Simulation summary

Calculations on AgAl₂Co in P4/mmm with r²SCAN yield a main component V_zz of the EFG tensor at Co of 0.05 ×10²¹ V/m², a quadrupole asymmetry parameter for cobalt of 0.00, an abs(C_Q) for Co of 0.471 MHz, a highest nuclear quadrupole resonance frequency of cobalt of 0.101 MHz, a main component V_zz of the EFG tensor at Ag of 1.37 ×10²¹ V/m² and a quadrupole asymmetry parameter for silver of 0.00. With r2SCAN+rVV10, we obtain for Tl2Cr2USe6 in C2/m a main component V_zz of the EFG tensor at Tl of -10.9 ×10²¹ V/m², a quadrupole asymmetry parameter for thallium of 0.03, a main component V_zz of the EFG tensor at Cr of -0.76 ×10²¹ V/m², a quadrupole asymmetry parameter for chromium of 0.24, an abs(C_Q) for Cr of 2.75 MHz and a highest nuclear quadrupole resonance frequency of chromium of 1.39 MHz.